Compound  Space group  Method  dω_max/dP [cm-1/GPa]  Grüneisen constant of the highest-frequency vibration  Minimum Grüneisen coefficient of vibrational modes with wavenumbers of at least 50 cm-1  Bulk modulus of elasticity [GPa]
NiMnF6  R-3, No. 148  r²SCAN+U  2.9  0.17  0.11  36